Computed values

HfSSe (P3m1); rVV10; cell volume V (3 atoms) 72.67 Å³
Ta₂O₅ (Pmmn); PBEsol; cell volume V 193.5 Å³; number of atoms in the cell 14
LiAlS₂ (R3m); PBE; cell volume V (hexagonal axes, Z = 3) 243.2 Å³
NaZn₂ (P6/mmm); r2SCAN; cell volume V (3 atoms) 55.38 Å³
Ba₃Al₂Sn₂ (Immm); vdW-DF-C09; cell volume V 484.9 Å³; number of formula units Z 2; volume per atom 34.63 Å³
Pb₂SeS₃ (Pmc2₁); r2SCAN; cell volume V 296.1 Å³; number of formula units Z 2
NbTe (P6̄m2); MS2; cell volume V 41.95 Å³; number of atoms in the cell 2; volume per atom 20.97 Å³
InHgO (P4/mmm); SevenNet-l3i5 (machine-learned potential) (remark: doubtful: it relaxed to a cell whose proportions differ from the given one's by over 8%); cell volume V 56.56 Å³; number of formula units Z 1
Cd₅ZnO₆ (Amm2); r2SCAN; cell volume V (Z = 2) 351.6 Å³
SnHgSeTe (R3m); optB88-vdW; cell volume V (hexagonal axes) 350.6 Å³; number of atoms in the cell 12; volume per atom 29.22 Å³
ZrSeTe (P3m1); rVV10; cell volume V (3 atoms) 86.29 Å³
RaAc₂MnS₅ (I4/mcm); r²SCAN+rVV10; cell volume V (Z = 4) 947.2 Å³